First-principles data

SrNpBr6 (R-3) / r2SCAN+rVV10 / ab-plane effective electron mass: 18 m₀ / m_e*[001]: 10 m₀
Tl3Bi2NpTe6 (C2/m) / r2SCAN+rVV10 / maximum spin moment within an atomic sphere: 3.84 Bohr magnetons
ZnBe2Te3 (Cmc21), temperature: 300 / DFT-r2SCAN / lattice thermal conductivity κ_L in the c direction at 300 K from the phonon BTE with the r2SCAN functional: 19.43 W/(m K) / lattice thermal conductivity enhancement on isotopic purification at 300 K (r2SCAN): 8.2 %
Ca4NBr5 (C2/m) / r2SCAN+rVV10 / energy above the convex hull: 37 meV per atom / atomization energy per atom: 4.12 eV atom⁻¹ / density ρ: 3.63 g cm⁻³